Calculated properties

- Mg<sub>6</sub>PtAg<sub>3</sub> in P2<sub>1</sub>/m: r²SCAN unit cell volume 360.8 Å³, number of formula units Z 2
- InSn<sub>3</sub> in I-42d: rMS-RPBEl unit cell volume 436.4 Å³, number of atoms in the cell 16
- TaNbS8 in P422: DFT-LDA unit cell volume 178.5 Å³, number of atoms in the cell 10
- Ni<sub>5</sub>U<sub>2</sub>O<sub>12</sub> in R-3: r²SCAN+rVV10 unit cell volume (hexagonal axes) 617.9 Å³, number of atoms in the cell 57
- TiNi<sub>4</sub>Pt in F-43m: r²SCAN unit cell volume 285.9 Å³, number of atoms in the cell 24
- Co<sub>5</sub>MoSi<sub>4</sub> in P4/mmm: MACE-MPA-0 (machine-learned potential) unit cell volume 109.2 Å³, number of formula units Z 1, volume per atom 10.92 Å³
- LaB<sub>2</sub>C<sub>2</sub> in P4/mbm: PET-OMat-S (machine-learned potential) unit cell volume (10 atoms) 115.6 Å³, volume per atom 11.56 Å³
- ScAlN<sub>2</sub> in P3m1: GGA-PBE unit cell volume 150.6 Å³, number of formula units Z 3
- PrBS<sub>3</sub> in P-1: r²SCAN unit cell volume 235.9 Å³, number of formula units Z 2
- In<sub>2</sub>Te<sub>3</sub> in P-3m1: r²SCAN+rVV10 unit cell volume (5 atoms) 157.3 Å³
- MoV5 in Cmmm: r²SCAN unit cell volume 163.5 Å³, number of atoms in the cell 12
- Eu<sub>4</sub>O<sub>4</sub>SeS in C2/m: SevenNet-l3i5 (machine-learned potential) unit cell volume (Z = 2) 375.7 Å³
- HfTi<sub>3</sub>O<sub>8</sub> in Cm: GFN1-xTB (tight binding) unit cell volume 268.9 Å³, number of formula units Z 2
- ZnGa<sub>2</sub>Se<sub>3</sub>Te in C2: HSE unit cell volume 729.8 Å³, number of formula units Z 4
- WRe<sub>2</sub>N in P-6m2: r²SCAN unit cell volume 100.1 Å³, number of formula units Z 2
- Hf<sub>5</sub>ZnSb<sub>3</sub> in P6<sub>3</sub>/mcm: r²SCAN+rVV10 unit cell volume (18 atoms) 360.5 Å³
- SrZnSbH in Cm: HSE unit cell volume 517.9 Å³, number of atoms in the cell 24
- HfTi2SiO8 in Pm: MACE-MPA-0 (machine-learned potential) unit cell volume 125.7 Å³, number of formula units Z 1
- K<sub>2</sub>PtAs<sub>2</sub> in Cmcm: r²SCAN unit cell volume (20 atoms) 563.5 Å³
- In<sub>3</sub>Se<sub>2</sub>S in Cm: PET-OMAD-S+D3(BJ) (machine-learned potential) unit cell volume 634.3 Å³, number of atoms in the cell 24
- B2 UAs: r²SCAN unit cell volume (Z = 1) 44.38 Å³
- Ta2Ti2BiSb in I4mm: GGA-PBEsol unit cell volume (Z = 2) 241.7 Å³
- LaZn<sub>3</sub>Ga in I4mm: PET-OMat-S (machine-learned potential) unit cell volume (10 atoms) 199.5 Å³, volume per atom 19.95 Å³
- La<sub>12</sub>AuTa<sub>3</sub>O<sub>28</sub> in P2/m: r²SCANh unit cell volume (Z = 1) 654.7 Å³
- Gd<sub>2</sub>NH in R-3m: r²SCAN unit cell volume (hexagonal axes, Z = 3) 185.6 Å³
- KNa5Br6 in C2/m: r²SCAN+rVV10 unit cell volume (Z = 2) 653.5 Å³
- Co<sub>2</sub>Ir<sub>2</sub>Sb<sub>4</sub>TeSe<sub>3</sub> in P1: HSE unit cell volume (12 atoms) 232.7 Å³
- Fe2PtNiB2 in Fmm2: GGA-PBE unit cell volume (Z = 4) 238.7 Å³
- Zr<sub>3</sub>IrAu<sub>2</sub>Al<sub>3</sub> in P-62m: r²SCAN unit cell volume (Z = 1) 163.3 Å³
- Ba2CuF6 in Cmce: r²SCAN+U unit cell volume 544.7 Å³, number of formula units Z 4, volume per atom 15.13 Å³
- YScO3 in R3c: GGA-PBEsol unit cell volume (hexagonal axes, 30 atoms) 378.7 Å³, volume per atom 12.62 Å³
- BaSrHf2O6 in P4/mmm, No. 123: GGA-PBE unit cell volume 145.0 Å³, number of formula units Z 1